DFT results

| formula | space group | functional | result |
|---|---|---|---|
| C<sub>15</sub>H<sub>13</sub>NO<sub>3</sub> | No. 2 | r2SCAN+rVV10 | unit cell volume 576.0 Å³; number of formula units Z 2 |
| Au2AgSn6 | C2/m | PBEsol | unit cell volume (Z = 2) 421.9 Å³ |
| Cd<sub>2</sub>SeTe<sub>3</sub>Zn<sub>2</sub> | No. 38 | r2SCAN | cell volume V 483.3 Å³; number of formula units Z 2 |
| Cl<sub>6</sub>HgRb<sub>2</sub>V | No. 164 | r2SCAN+U | conventional cell volume (10 atoms) 285.3 Å³ |